Calculations on CuCaP [I41md, tetragonal] with r2SCAN meta-GGA yield an absorption of a small sphere in water (400 to 700 nm) of 12 μm²/μm³ and an absorption of a small sphere in water (700 to 1350 nm) of 0.89 μm²/μm³.
With r2SCAN meta-GGA, we obtain for GaRuNiV [I-4m2, tetragonal] an absorption of a small sphere in water (400 to 700 nm) of 8.2 μm²/μm³ and an absorption of a small sphere in water (700 to 1350 nm) of 2.8 μm²/μm³.
With r2SCAN meta-GGA, we obtain for Y2Pt4Al3Ge [P-4m2] an absorption of a small sphere in water (400 to 700 nm) of 22 μm²/μm³ and an absorption of a small sphere in water (700 to 1350 nm) of 5.3 μm²/μm³.
With r2SCAN meta-GGA, we obtain for SnPt5Ge [P4/mmm, tetragonal] an absorption of a small sphere in water (400 to 700 nm) of 12 μm²/μm³ and an absorption of a small sphere in water (700 to 1350 nm) of 2.1 μm²/μm³.
Calculations on AlSc6P2Se3 [C2/m, monoclinic] with r2SCAN meta-GGA yield an absorption of a small sphere in water (400 to 700 nm) of 19 μm²/μm³ and an absorption of a small sphere in water (700 to 1350 nm) of 9.1 μm²/μm³.
Calculations on LaCuGa4 [Cmcm] with r2SCAN meta-GGA yield an absorption of a small sphere in water (400 to 700 nm) of 13 μm²/μm³ and an absorption of a small sphere in water (700 to 1350 nm) of 3.4 μm²/μm³.
With r2SCAN meta-GGA, we obtain for Sn3NbHf4 [I4/mcm, tetragonal] an absorption of a small sphere in water (400 to 700 nm) of 12 μm²/μm³ and an absorption of a small sphere in water (700 to 1350 nm) of 6.4 μm²/μm³.
With r2SCAN+rVV10, we obtain for MoTa2S6 [C2/m, monoclinic] an absorption of a small sphere in water (400 to 700 nm) of 13 μm²/μm³ and an absorption of a small sphere in water (700 to 1350 nm) of 4.8 μm²/μm³.
With r2SCAN meta-GGA, we obtain for Ga4MgLa [P6/mmm, hexagonal] an absorption of a small sphere in water (400 to 700 nm) of 13 μm²/μm³ and an absorption of a small sphere in water (700 to 1350 nm) of 2.9 μm²/μm³.
With r2SCAN meta-GGA, we obtain for RhMn5 [Cmmm, orthorhombic] an absorption of a small sphere in water (400 to 700 nm) of 11 μm²/μm³ and an absorption of a small sphere in water (700 to 1350 nm) of 4.1 μm²/μm³.
With r2SCAN meta-GGA, we obtain for Nb3Ta2Ti [C2/m, monoclinic] an absorption of a small sphere in water (400 to 700 nm) of 16 μm²/μm³ and an absorption of a small sphere in water (700 to 1350 nm) of 3.4 μm²/μm³.
Calculations on OsNiLa [Imma, orthorhombic] with r2SCAN meta-GGA yield an absorption of a small sphere in water (400 to 700 nm) of 12 μm²/μm³ and an absorption of a small sphere in water (700 to 1350 nm) of 4.0 μm²/μm³.
With r2SCAN meta-GGA, we obtain for Hf2ZrPt2 [P4/mbm] an absorption of a small sphere in water (400 to 700 nm) of 18 μm²/μm³ and an absorption of a small sphere in water (700 to 1350 nm) of 3.8 μm²/μm³.
With r2SCAN meta-GGA, we obtain for In3Ag2Ba3 [C2/m, monoclinic] an absorption of a small sphere in water (400 to 700 nm) of 34 μm²/μm³ and an absorption of a small sphere in water (700 to 1350 nm) of 6.1 μm²/μm³.
Calculations on Zr2AuO [Cmcm] with r2SCAN meta-GGA yield an absorption of a small sphere in water (400 to 700 nm) of 17 μm²/μm³ and an absorption of a small sphere in water (700 to 1350 nm) of 4.3 μm²/μm³.
With r2SCAN meta-GGA, we obtain for B2 BeCu an absorption of a small sphere in water (400 to 700 nm) of 54 μm²/μm³ and an absorption of a small sphere in water (700 to 1350 nm) of 0.39 μm²/μm³.
With r2SCAN meta-GGA, we obtain for Sn4PdIr2 [R-3m, rhombohedral] an absorption of a small sphere in water (400 to 700 nm) of 15 μm²/μm³ and an absorption of a small sphere in water (700 to 1350 nm) of 6.6 μm²/μm³.
With r2SCAN meta-GGA, we obtain for Al4Au3La2Si [P-4m2, tetragonal] an absorption of a small sphere in water (400 to 700 nm) of 16 μm²/μm³ and an absorption of a small sphere in water (700 to 1350 nm) of 6.6 μm²/μm³.
With r2SCAN meta-GGA, we obtain for Au2Cu2Ti [C2/m, monoclinic] an absorption of a small sphere in water (400 to 700 nm) of 11 μm²/μm³ and an absorption of a small sphere in water (700 to 1350 nm) of 3.8 μm²/μm³.
Calculations on OsCaSi [P4/nmm, tetragonal] with r2SCAN meta-GGA yield an absorption of a small sphere in water (400 to 700 nm) of 19 μm²/μm³ and an absorption of a small sphere in water (700 to 1350 nm) of 6.4 μm²/μm³.
Calculations on GaNi5Sc12 [Immm, orthorhombic] with r2SCAN meta-GGA yield an absorption of a small sphere in water (400 to 700 nm) of 18 μm²/μm³ and an absorption of a small sphere in water (700 to 1350 nm) of 5.2 μm²/μm³.
Calculations on Ag5PdLa6 [Cmmm, orthorhombic] with r2SCAN meta-GGA yield an absorption of a small sphere in water (400 to 700 nm) of 26 μm²/μm³ and an absorption of a small sphere in water (700 to 1350 nm) of 8.3 μm²/μm³.
With r2SCAN meta-GGA, we obtain for Sc3Pd4Al4 [Immm] an absorption of a small sphere in water (400 to 700 nm) of 21 μm²/μm³ and an absorption of a small sphere in water (700 to 1350 nm) of 5.1 μm²/μm³.
With r2SCAN meta-GGA, we obtain for Zn3CuLa4 [P4/mmm, tetragonal] an absorption of a small sphere in water (400 to 700 nm) of 21 μm²/μm³ and an absorption of a small sphere in water (700 to 1350 nm) of 5.5 μm²/μm³.